## Na6Ba3Zr26N39 (R3)
r2SCAN meta-GGA results
calculated E_gap: 0.0 eV

## Aurivillius-phase barium bismuth niobate
GW (G0W0@r2SCAN) results
calculated E_gap: 2.9 eV
measured: band gap 3.3 eV (tetragonal)

## Mn2Fe3NiB3 (Fmmm)
r2SCAN meta-GGA results
calculated E_gap: 0.0 eV

## MgGaSiAs3 (Cc)
r2SCAN+rVV10 results
calculated E_gap: 1.4 eV

## Sc3ZnC (P6_3/m)
HISS results
calculated E_gap: 0.0 eV

## AuSbSe (Pca21)
r2SCAN+rVV10 results
calculated E_gap: 0.4 eV

## MnPdS2 (R-3m)
HSE06 hybrid DFT results
calculated E_gap: 0.0 eV

## HfVSi2O7 (C2), under 1.5 GPa pressure
r2SCAN meta-GGA results
calculated E_gap: 1.9 eV

## ordered BaSe0.75S0.25 (R-3m)
HSE06 hybrid DFT results
calculated E_gap: 2.8 eV

## K2RuONBr5 (Pnma)
HSE06 hybrid DFT results
calculated E_gap: 3.1 eV

## LaCoC2 (Amm2)
r2SCAN meta-GGA results
calculated E_gap: 0.0 eV

## BiSnSe (Cm)
HSE06 hybrid DFT results
calculated E_gap: 0.0 eV